Simulation summary

Crystal; Space group; Method; Result
orthorhombic La2SbS5Br; Pnma; r2SCAN; "unsigned quadrupole coupling constant (QCC) of Br 12.5 MHz; frequency of the uppermost Br NQR line 6.77 MHz"
tetragonal KMnP; P4/nmm; r2SCAN; "unsigned quadrupole coupling constant (QCC) of Mn 22.6 MHz; frequency of the uppermost Mn NQR line 6.79 MHz; electric field gradient V_zz at P -0.07 ×10²¹ V/m²; P-site field-gradient asymmetry parameter 0.00"
rhombohedral Mg2SbS; R-3m; r2SCAN; "unsigned quadrupole coupling constant (QCC) of Sb 293 MHz; frequency of the uppermost Sb NQR line 88.0 MHz; electric field gradient V_zz at S -0.48 ×10²¹ V/m²; S-site field-gradient asymmetry parameter 0.00; unsigned quadrupole coupling constant (QCC) of S 0.802 MHz; frequency of the uppermost S NQR line 0.401 MHz"
rhombohedral Ba3La3MgTe8; R-3m; r²SCAN+rVV10; "unsigned quadrupole coupling constant (QCC) of La 16.2 MHz; frequency of the uppermost La NQR line 3.17 MHz; electric field gradient V_zz at Mg -0.01 ×10²¹ V/m²"
tetragonal ScRu2Al2; P4/mbm; r2SCAN; "unsigned quadrupole coupling constant (QCC) of Ru 122 MHz; frequency of the uppermost Ru NQR line 36.7 MHz; electric field gradient V_zz at Al -1.16 ×10²¹ V/m²; Al-site field-gradient asymmetry parameter 0.58; unsigned quadrupole coupling constant (QCC) of Al 4.11 MHz; frequency of the uppermost Al NQR line 1.16 MHz"
rhombohedral SrCaMg2Au4; R-3m; r2SCAN; "unsigned quadrupole coupling constant (QCC) of Ca 1.69 MHz; frequency of the uppermost Ca NQR line 0.362 MHz; electric field gradient V_zz at Mg 2.42 ×10²¹ V/m²; Mg-site field-gradient asymmetry parameter 0.00; unsigned quadrupole coupling constant (QCC) of Mg 11.7 MHz; frequency of the uppermost Mg NQR line 3.50 MHz"
rhombohedral barium nickel vanadate (BaNi2V2O8); R-3; r²SCAN+U; "unsigned quadrupole coupling constant (QCC) of Ni 1.30 MHz; frequency of the uppermost Ni NQR line 0.651 MHz; electric field gradient V_zz at V -0.26 ×10²¹ V/m²; V-site field-gradient asymmetry parameter 0.00; unsigned quadrupole coupling constant (QCC) of V 0.325 MHz; frequency of the uppermost V NQR line 0.070 MHz"
tetragonal Hf2NbGe; P4/mmm; r2SCAN; "unsigned quadrupole coupling constant (QCC) of Nb 72.4 MHz; frequency of the uppermost Nb NQR line 12.1 MHz; electric field gradient V_zz at Ge 1.14 ×10²¹ V/m²; Ge-site field-gradient asymmetry parameter 0.00; unsigned quadrupole coupling constant (QCC) of Ge 5.39 MHz; frequency of the uppermost Ge NQR line 0.899 MHz"
NH4RbSO4; Pnma; r2SCAN; "unsigned quadrupole coupling constant (QCC) of N 0.358 MHz; frequency of the uppermost N NQR line 0.330 MHz; electric field gradient V_zz at S -0.73 ×10²¹ V/m²; S-site field-gradient asymmetry parameter 0.74; unsigned quadrupole coupling constant (QCC) of S 1.22 MHz; frequency of the uppermost S NQR line 0.665 MHz"
tetragonal Nb5GaGe2; I4/mcm; r2SCAN; "unsigned quadrupole coupling constant (QCC) of Ge 37.5 MHz; frequency of the uppermost Ge NQR line 6.14 MHz"
monoclinic Na2Cr2PaS6; C2/m; r2SCAN; "unsigned quadrupole coupling constant (QCC) of Cr 4.62 MHz; frequency of the uppermost Cr NQR line 2.35 MHz"
rhombohedral K2U(BO3)2; R-3m; r²SCAN+U; "unsigned quadrupole coupling constant (QCC) of B 2.63 MHz; frequency of the uppermost B NQR line 1.31 MHz; electric field gradient V_zz at O -5.82 ×10²¹ V/m²; O-site field-gradient asymmetry parameter 0.77; unsigned quadrupole coupling constant (QCC) of O 3.60 MHz; frequency of the uppermost O NQR line 0.990 MHz"